First-principles data

Crystal & Space group & Functional & Lowest optical phonon frequency ω$_{opt}$(Γ) [cm-1] & Maximum zone-center phonon frequency without the nonanalytic correction [cm-1] \\
\hline
Sr3Al8 & Immm & r2SCAN & 31 & 366 \\